{"formula": "Pb2MgNpO6", "sg": "C2/m", "xc": "r2SCAN+U", "distance to the convex hull [meV/atom]": 23, "crystallographic density Dx [g/cm3]": 9.17}
{"formula": "Tl4SrZn3F12", "sg": "Im-3m", "xc": "DFT-r2SCAN", "distance to the convex hull [meV/atom]": 38, "cohesive energy of the solid [eV atom⁻¹]": 3.80, "crystallographic density Dx [g/cm3]": 7.13, "formation energy with SOC [eV atom⁻¹]": -2.509}
{"formula": "RbTl3I4", "sg": "Cmmm", "xc": "r2SCAN+rVV10", "distance to the convex hull [meV/atom]": 21, "cohesive energy of the solid [eV atom⁻¹]": 2.66, "crystallographic density Dx [g/cm3]": 5.74, "formation energy with SOC [eV atom⁻¹]": -0.882}
{"formula": "MoPO4", "sg": "Cmcm", "xc": "r2SCAN+U", "distance to the convex hull [meV/atom]": 0.0, "crystallographic density Dx [g/cm3]": 4.46}